Computed values

| Formula | Symmetry | Method | Remark | Result |
|---|---|---|---|---|
| Y2Sc4Si3O2 | I4/mmm | r²SCAN | - | total spin moment 0.80 μB/formula unit |
| PaSb2 | P4/nmm | rev-vdW-DF2 | - | net moment 0.00 μB per formula unit |
| tetragonal VNi₅ | P4/mmm | GGA-PBEsol | another spin order may be lower | total spin moment per formula unit 2.06 μB |
| rhombohedral lead niobate | R3m | HSE | - | net magnetic moment 0.00 μB per formula unit |
| orthorhombic Li₂FeH₇ | Fmm2 | r²SCAN | - | net moment 0.00 μB/formula unit |
| double perovskite Ba₂LuNbO₆ | - | r²SCAN | - | magnetic moment 0.00 μB per formula unit |
| monoclinic TlSbP₂S₆ | P2₁ | HSEsol | - | net moment per formula unit 0.00 μB |
| InNbCu4 | F-43m | vdW-DF2 | doubtful: a missing or small moment may come from starting with too little spin, or none | magnetic moment per formula unit 0.00 μB |